Computed values

| Compound | Symmetry | System | Functional | Remark | Result |
|---|---|---|---|---|---|
| monoclinic SrLaMgTaO<sub>6</sub> | Pc, No. 7 | Li on the Mg site | DFT-HSE06 | - | transition level above valence band (+2/+1) 0.84 eV; transition level below conduction band (+2/+1) 4.96 eV; transition level above valence band (+1/-1) 0.96 eV; transition level below conduction band (+1/-1) 4.84 eV |
| Bi2In4S9 | P-3c1 | Bi vacancy | r2SCAN with HSE06 band edges | further charges may be stable | transition level above valence band (+3/+1) 0.28 eV; transition level below conduction band (+3/+1) 1.67 eV; transition level above valence band (+1/-1) 0.79 eV; transition level below conduction band (+1/-1) 1.16 eV; transition level above valence band (-1/-3) 0.87 eV; transition level below conduction band (-1/-3) 1.08 eV |
| zinc blende Si<sub>0.5</sub>Ge<sub>0.5</sub> | - | pair made of P on the Si site and a vacancy on the Si sublattice, compositionally ordered alloy | DFT-HSE06 | P_Si–v_Si(-2) can rearrange into a lower defect; P_Si–v_Si(-3) can rearrange into a lower defect; P_Si–v_Si can rearrange into a lower defect | transition level above valence band (-2/-3) 1.02 eV; transition level below conduction band (-2/-3) 0.08 eV |
| orthorhombic RuAl<sub>2</sub> | Fddd, No. 70 | Si on the Al site | r2SCAN with HSE06 band edges | - | transition level above valence band (+1/0) 0.58 eV; transition level below conduction band (+1/0) 0.01 eV |
| β-Si3N4 | P63/m | C on Si's site next to O on N's site | DFT-HSE06 | some electrons of C_Si–O_N(-3) may be the host's own | transition level above valence band (-2/-3) 5.02 eV; transition level below conduction band (-2/-3) 0.75 eV |
| orthorhombic Cu<sub>2</sub>CdSiSe<sub>4</sub> | Pmn2<sub>1</sub>, No. 31 | P on the Si site | r2SCAN with HSE06 band edges | - | transition level above valence band (+1/0) 1.04 eV; transition level below conduction band (+1/0) 0.53 eV; transition level above valence band (0/-1) 1.20 eV; transition level below conduction band (0/-1) 0.37 eV |
| orthorhombic BTO | - | Tb on the Ba site | DFT-HSE06 | By its imaginary polar vibration the perfect crystal would distort at 0 K, and these numbers are for the undistorted form; 4f levels left out | transition level above valence band (+1/0) 3.92 eV; transition level below conduction band (+1/0) 0.00 eV |
| trigonal BiGeTe<sub>3</sub> | P-31m, No. 162 | vacancy on the Te sublattice | r2SCAN+rVV10 with HSE06 band edges | further charges may be stable | transition level above valence band (0/-2) 0.61 eV; transition level below conduction band (0/-2) 0.14 eV |
| eulytite-type bismuth germanate | - | Sn on the Bi site | r2SCAN with HSE06 band edges | - | transition level above valence band (+1/0) 2.16 eV; transition level below conduction band (+1/0) 2.79 eV; transition level above valence band (0/-1) 2.37 eV; transition level below conduction band (0/-1) 2.59 eV |
| amorphous LaSiO (atomic ratio La:Si:O = 18.2:18.2:63.6) | - | Yb on the La site, averaged over sites | DFT-HSE06 | this method failed its lab check; a learned potential made the glass | transition level above valence band (0/-1) 4.21 eV; transition level below conduction band (0/-1) 1.63 eV |
| Sr2Sn | Pnma | N on Sn's site | r2SCAN with HSE06 band edges | - | transition level above valence band (+1/0) 0.34 eV; transition level below conduction band (+1/0) 0.26 eV |
| cubic ZnBe<sub>3</sub>Te<sub>4</sub> | P-43m, No. 215 | H in an interstitial position | r2SCAN with HSE06 band edges | - | transition level above valence band (+1/-1) 0.75 eV; transition level below conduction band (+1/-1) 1.96 eV |
| monoclinic Ag<sub>2</sub>CdGeTe<sub>3</sub>Se | Cm, No. 8 | Pr on the Cd site | r2SCAN+rVV10 with HSE06 band edges | 4f levels left out | transition level above valence band (+1/0) 0.63 eV; transition level below conduction band (+1/0) 0.01 eV |
| trigonal barium tetragermanate | P321, No. 150 | vacancy on the O sublattice, at (x, y, z) = (0.25, 0.51, 0.33), Wyckoff 6g | r2SCAN with HSE06 band edges | further charges may be stable; The perfect crystal gains by a distortion that a defect or a carrier set off in another calculation, so it is probably unstable at 0 K, and these numbers are for the undistorted form | transition level above valence band (+2/0) 2.74 eV; transition level below conduction band (+2/0) 2.46 eV |
| chalcopyrite CuBS<sub>2</sub> | - | P on the S site | DFT-HSE06 | - | transition level above valence band (0/-1) 0.94 eV; transition level below conduction band (0/-1) 1.83 eV |
| rhombohedral indium gallium zinc oxide | R3m, No. 160 | Ti on the In site | DD-RSH-CAM | further charges may be stable | transition level above valence band (+1/0) 3.49 eV |
| ZnSc<sub>2</sub>O<sub>4</sub> spinel | - | H in an interstitial position | r2SCAN with HSE06 band edges | - | transition level above valence band (+1/-1) 4.03 eV; transition level below conduction band (+1/-1) 0.85 eV |
| Ba4Ti3O10 | Fmm2 | Ba vacancy, site 8c at 0 0.2 0.0 | DFT-HSE06 | - | transition level above valence band (0/-2) 0.82 eV; transition level below conduction band (0/-2) 3.02 eV |
| monoclinic gallium(III) oxide | - | Mo on the Ga site, 4i site at (0.09, 0, 0.29) | DFT-HSE06 | further charges may be stable | transition level above valence band (+3/+2) 1.72 eV; transition level below conduction band (+3/+2) 2.49 eV; transition level above valence band (+2/+1) 2.65 eV; transition level below conduction band (+2/+1) 1.56 eV |
| orthorhombic tin(II) oxide carbodiimide | Pccn, No. 56 | Sn self-interstitial | DFT-HSE06 | - | transition level above valence band (+2/0) 0.62 eV; transition level below conduction band (+2/0) 1.38 eV; transition level above valence band (0/-2) 1.69 eV; transition level below conduction band (0/-2) 0.31 eV |
| monoclinic sodium zinc phosphate | P2<sub>1</sub>/c, No. 14 | Li on the Zn site | r2SCAN with HSE06 band edges | further charges may be stable | transition level above valence band (0/-1) 1.97 eV; transition level below conduction band (0/-1) 3.90 eV |
| rock salt magnesium oxide | - | pair made of Sc on the Mg site and H in an interstitial position | DFT-HSE06 | at or just beyond a band edge in HSE06 | transition level above valence band (0/-1) 6.84 eV; transition level below conduction band (0/-1) -0.30 eV |
| α-aluminum oxide | - | pair made of Ca on the Al site and a vacancy on the Al sublattice | PBE0 | Ca_Al–v_Al(-1) can rearrange into a lower defect; Ca_Al–v_Al can rearrange into a lower defect | transition level above valence band (-1/-2) 2.05 eV |
| orthorhombic SrLaAgSe<sub>2</sub>S | Cmcm, No. 63 | N on the Se site | r2SCAN+rVV10 with HSE06 band edges | further charges may be stable | transition level above valence band (0/-1) 0.59 eV; transition level below conduction band (0/-1) 1.72 eV |
| tetragonal AgCuGa<sub>2</sub>Se<sub>4</sub> | I-4, No. 82 | Mg on the Cu site | DFT-HSE06 | - | transition level above valence band (+1/0) 1.30 eV; transition level below conduction band (+1/0) 0.01 eV |
| 2H-WSe2 | P63/mmc | Re on W's site next to a vacancy of W | DFT-r2SCAN | - | transition level above valence band (0/-1) 0.32 eV; transition level above valence band (-1/-2) 0.78 eV |
| KTP-type rubidium titanyl phosphate | - | Nb on the Ti site, Wyckoff site 4a, x = 0.13, y = 0.5, z = 0.57 | DD-RSH-CAM | further charges may be stable | transition level above valence band (+1/0) 4.70 eV |
| monoclinic Ba<sub>2</sub>BiTaO<sub>6</sub> | - | H in an interstitial position | DFT-HSE06 | The perfect crystal gains by a distortion that a defect or a carrier set off in another calculation, so it is probably unstable at 0 K, and these numbers are for the undistorted form | transition level above valence band (+1/-1) 2.33 eV; transition level below conduction band (+1/-1) 1.20 eV |
| tetragonal TiSnO<sub>4</sub> | I4<sub>1</sub>md, No. 109 | vacancy on the Sn sublattice | r2SCAN with HSE06 band edges | further charges may be stable | transition level above valence band (+1/-4) 1.26 eV; transition level below conduction band (+1/-4) 2.17 eV |
| rutile GeO2 | P42/mnm | F on O's site next to a vacancy of O | DFT-HSE06 | - | transition level above valence band (+3/+1) 2.14 eV; transition level below conduction band (+3/+1) 1.60 eV; transition level above valence band (+1/0) 3.66 eV; transition level below conduction band (+1/0) 0.08 eV |
| monoclinic Y<sub>2</sub>Mo<sub>4</sub>O<sub>15</sub> | P2<sub>1</sub>/c, No. 14 | Nb on the Mo site, 4e site (0.12, 0.1, 0.16) | r2SCAN with HSE06 band edges | further charges may be stable | transition level above valence band (+2/+1) 0.75 eV; transition level below conduction band (+2/+1) 4.05 eV |
| rhombohedral zinc hexafluorotitanate | R-3, No. 148 | Ti self-interstitial | r2SCAN with HSE06 band edges | further charges may be stable | transition level above valence band (+4/+3) 3.08 eV; transition level below conduction band (+4/+3) 3.47 eV; transition level above valence band (+2/+1) 5.29 eV; transition level below conduction band (+2/+1) 1.25 eV |